formula; symmetry; case; functional; result; experiment
Ga₄InP₄Sb; Cm, monoclinic; -; r²SCAN; mean atomic volume 22.8 Å³ per atom; -
C₁₂H₁₀Cd₂N₁₆; P1̄, triclinic; -; r2SCAN+rVV10; "ratio of bulk modulus to shear modulus 2.72; longitudinal sound velocity 3.40 km/s; shear-wave speed c_s 1.69 km/s; average sound velocity 1.89 km/s; θ_D 252 K; amorphous limit of the lattice thermal conductivity 0.76 W m-1 K-1"; -
nickel phosphide (Ni₅P₂); Ibam, orthorhombic; -; r²SCAN; ΔH_f -0.45 eV atom⁻¹; Ni5P2 (phase not stated): formation enthalpy = -435 kJ/mol (298 K)
ordered YTe₀.₅S₀.₅; R3̄m, rhombohedral; -; HSE06; theoretical energy band gap 0.00 eV; -
Nb4Mn6NiBe; P-3m1; (10-13) surface, no spin; PBEsol; specific surface energy 3.33 J/m^2; -
GdKP₄O₁₂; P2₁/c, monoclinic; -; r²SCAN; site-resolved magnetic moment (Gd) 6.88 μ_B; -
Rb₃ErP₂O₈; P3̄m1, trigonal; n-type carriers; HSE06; "thermopower at 600 K for a doping level of 1e+18 cm⁻³ -482 μV K⁻¹; thermopower at 600 K for a doping level of 1e+19 cm⁻³ -287 μV K⁻¹; thermopower at 600 K for a doping level of 1e+20 cm⁻³ -116 μV K⁻¹"; -
barium zinc silicide (BaZn₂Si); R3m, rhombohedral; -; HISS; "mean density of states in a window of roughly ±0.2 eV centred on E_F 0.307 states/eV per atom; Fermi velocity averaged over the Fermi surface 4.530 10⁵ m/s"; -